Computed values

Compound; Symmetry; Functional; Result
MnFeNi; Fmm2; DFT (PBE); conventional cell volume (Z = 4) 132.7 Å³
La(OH)3·H2O; Cm; r²SCAN+rVV10; "conventional cell volume (20 atoms) 191.6 Å³; volume per atom 9.580 Å³"